r2SCAN gives CuAgAl [P21/m] a plasma frequency ω_p of 7.41 eV, a Fermi-surface rms average of v_F of 10.7 ×10⁵ m/s, a ρ_0λ product of 9.83 ×10⁻¹⁶ Ω m², a smallest principal plasma frequency of 6.75 eV, a largest intraband plasma frequency of 7.88 eV and a ρλ along the most favorable axis of 9.01 ×10⁻¹⁶ Ω m².
r2SCAN predicts that B20 PdAl has a plasma frequency ω_p of 4.18 eV, a Fermi-surface rms average of v_F of 6.18 ×10⁵ m/s and a ρ_0λ product of 18.5 ×10⁻¹⁶ Ω m².
r2SCAN gives tetragonal Hf2PdSb3 [No. 115] a plasma frequency ω_p of 3.96 eV, a Fermi-surface rms average of v_F of 5.39 ×10⁵ m/s, a ρ_0λ product of 19.8 ×10⁻¹⁶ Ω m², a smallest principal plasma frequency of 1.66 eV, a largest intraband plasma frequency of 4.71 eV and a ρλ along the most favorable axis of 14.9 ×10⁻¹⁶ Ω m².
r2SCAN gives cubic MgIr2Ge [No. 225] a plasma frequency ω_p of 2.95 eV, a Fermi-surface rms average of v_F of 4.38 ×10⁵ m/s and a ρ_0λ product of 27.1 ×10⁻¹⁶ Ω m².
r2SCAN+rVV10 gives rhombohedral La8PtP3Te4 [No. 166] a plasma frequency ω_p of 1.87 eV, a Fermi-surface rms average of v_F of 3.14 ×10⁵ m/s, a ρ_0λ product of 49.7 ×10⁻¹⁶ Ω m², a smallest principal plasma frequency of 1.83 eV, a largest intraband plasma frequency of 1.95 eV and a ρλ along the most favorable axis of 44.2 ×10⁻¹⁶ Ω m².
r2SCAN gives tetragonal Mg2Ir5AlSi2 [No. 127] a plasma frequency ω_p of 3.60 eV, a Fermi-surface rms average of v_F of 4.86 ×10⁵ m/s, a ρ_0λ product of 20.7 ×10⁻¹⁶ Ω m², a smallest principal plasma frequency of 2.61 eV, a largest intraband plasma frequency of 5.03 eV and a ρλ along the most favorable axis of 10.2 ×10⁻¹⁶ Ω m².
r2SCAN gives tetragonal YRh2Zn4 [No. 136] a plasma frequency ω_p of 4.98 eV, a Fermi-surface rms average of v_F of 5.93 ×10⁵ m/s, a ρ_0λ product of 13.2 ×10⁻¹⁶ Ω m², a smallest principal plasma frequency of 4.39 eV, a largest intraband plasma frequency of 5.97 eV and a ρλ along the most favorable axis of 8.62 ×10⁻¹⁶ Ω m².
r2SCAN predicts that tetragonal LaCrRuP2 [No. 119] has a plasma frequency ω_p of 2.83 eV, a Fermi-surface rms average of v_F of 4.00 ×10⁵ m/s, a ρ_0λ product of 27.1 ×10⁻¹⁶ Ω m², a smallest principal plasma frequency of 2.03 eV, a largest intraband plasma frequency of 3.16 eV and a ρλ along the most favorable axis of 21.8 ×10⁻¹⁶ Ω m².
r2SCAN predicts that rhombohedral MgAuAl4Ge2 [No. 166] has a plasma frequency ω_p of 3.87 eV, a Fermi-surface rms average of v_F of 9.00 ×10⁵ m/s, a ρ_0λ product of 30.6 ×10⁻¹⁶ Ω m², a smallest principal plasma frequency of 3.26 eV, a largest intraband plasma frequency of 4.14 eV and a ρλ along the most favorable axis of 26.3 ×10⁻¹⁶ Ω m².
r2SCAN predicts that monoclinic Mg6GaAl2 [No. 15] has a plasma frequency ω_p of 5.13 eV, a Fermi-surface rms average of v_F of 7.52 ×10⁵ m/s, a ρ_0λ product of 15.2 ×10⁻¹⁶ Ω m², a smallest principal plasma frequency of 4.40 eV, a largest intraband plasma frequency of 5.79 eV and a ρλ along the most favorable axis of 12.7 ×10⁻¹⁶ Ω m².
r2SCAN predicts that TiRhPdIn [F-43m] has a plasma frequency ω_p of 3.75 eV, a Fermi-surface rms average of v_F of 3.21 ×10⁵ m/s and a ρ_0λ product of 11.8 ×10⁻¹⁶ Ω m².
r2SCAN gives orthorhombic Co2Ge [No. 62] a plasma frequency ω_p of 3.25 eV, a Fermi-surface rms average of v_F of 2.84 ×10⁵ m/s, a ρ_0λ product of 15.7 ×10⁻¹⁶ Ω m², a smallest principal plasma frequency of 2.81 eV, a largest intraband plasma frequency of 3.74 eV and a ρλ along the most favorable axis of 11.7 ×10⁻¹⁶ Ω m².